SrSi(BO3)2 (R-3)
functional: r²SCAN+rVV10
volume of the unit cell (hexagonal axes): 302.4 Å³
number of atoms in the cell: 30

Bi3(TeO6)(BO3) (P63)
functional: r²SCAN+D4
volume of the unit cell (28 atoms): 388.1 Å³

CmZrO4 (Fd-3m)
functional: r²SCAN
volume of the unit cell (96 atoms): 1155 Å³

Pd5TlSe (P4/mmm)
functional: GGA-PBEsol
volume of the unit cell: 114.8 Å³
number of formula units Z: 1
volume per atom: 16.40 Å³

CsRb3IrCuC4 (P3m1)
functional: GGA-PBEsol
volume of the unit cell (10 atoms): 261.4 Å³
volume per atom: 26.14 Å³

BiRuO5 (C2/c)
functional: r²SCAN+rVV10
volume of the unit cell: 884.8 Å³
number of atoms in the cell: 56

LiLaSe2 (R-3m)
functional: sX-LDA
volume of the unit cell (hexagonal axes): 294.9 Å³
number of formula units Z: 3
volume per atom: 24.57 Å³

Suzuki-type Na6CdCl8
functional: r²SCAN
volume of the unit cell: 1410 Å³
number of atoms in the cell: 60
volume per atom: 23.50 Å³

Cd3Zn5O8 (Amm2)
functional: MACE-MPA-0 (machine-learned potential)
volume of the unit cell (32 atoms): 445.9 Å³

argyrodite-type Ag7AsS6
functional: BLYP
remark: it relaxed far from the starting structure
volume of the unit cell (56 atoms): 1639 Å³

CuTaSn (P63/mmc)
functional: GGA-PBEsol
volume of the unit cell: 99.26 Å³
number of atoms in the cell: 6

Ru6Ta3Mo3Ni4 (Fmm2)
functional: MACE-MPA-0 (machine-learned potential)
volume of the unit cell: 903.4 Å³
number of formula units Z: 4

Ga8BiSb7 (F-43m)
functional: r²SCAN+rVV10
volume of the unit cell (64 atoms): 1843 Å³

ZrAu4 (I4/m)
functional: r²SCAN
volume of the unit cell: 180.4 Å³
number of atoms in the cell: 10
volume per atom: 18.04 Å³

Rh2CoAl3 (P4/mmm)
functional: r²SCAN+rVV10
volume of the unit cell (Z = 1): 75.24 Å³
volume per atom: 12.54 Å³

CuCa2GaSe4 (I-42m)
functional: PBEsol+D3(BJ)
volume of the unit cell: 424.7 Å³
number of formula units Z: 2

Ti2In2N (C2/m)
functional: r²SCAN
volume of the unit cell: 164.8 Å³
number of atoms in the cell: 10

YPtSb (F-43m)
functional: GGA-PBEsol
volume of the unit cell (Z = 4): 278.4 Å³

W2O3(PO4)2 (Pnma)
functional: r²SCAN+U
volume of the unit cell: 783.0 Å³
number of formula units Z: 4

DyNiSn (Pnma)
functional: r²SCAN
volume of the unit cell: 240.7 Å³
number of atoms in the cell: 12

ScZr3 (P4/mmm)
functional: PET-OMat-S (machine-learned potential)
volume of the unit cell (Z = 1): 93.70 Å³
volume per atom: 23.42 Å³

NbTi2Si2C5 (P3m1)
functional: SOGGA11
volume of the unit cell (10 atoms): 122.2 Å³
volume per atom: 12.22 Å³

Co5Pd4 (I4/mmm)
functional: PET-OMat-S (machine-learned potential)
volume of the unit cell (Z = 2): 234.1 Å³

InSb2Se4Br (C2/m)
functional: BEEF-vdW
volume of the unit cell (32 atoms): 971.5 Å³

1T-TaS2
functional: vdW-DF3-opt2
volume of the unit cell: 56.94 Å³
number of formula units Z: 1
volume per atom: 18.98 Å³

Cs2InSb (Amm2)
functional: PBE0-1/3
volume of the unit cell: 395.6 Å³
number of atoms in the cell: 8

In2Ga4As3P3 (Cm)
functional: GGA-PBEsol
volume of the unit cell: 552.8 Å³
number of atoms in the cell: 24

Rb3PtP2 (C2/c)
functional: r²SCAN+rVV10
volume of the unit cell: 745.9 Å³
number of formula units Z: 4

Li2CdSiSeS2Te (P1)
functional: r²SCAN
volume of the unit cell: 188.5 Å³
number of atoms in the cell: 8
volume per atom: 23.57 Å³

ScPd2AgGa2 (P-3m1)
functional: GGA-PBEsol
volume of the unit cell: 95.81 Å³
number of formula units Z: 1

2H-ScCuO2 (P63/mmc)
functional: GGA-PBEsol
volume of the unit cell (Z = 2): 100.9 Å³
volume per atom: 12.61 Å³

PbHgSnS3 (P3m1)
functional: MS0
volume of the unit cell (Z = 1): 143.6 Å³
volume per atom: 23.93 Å³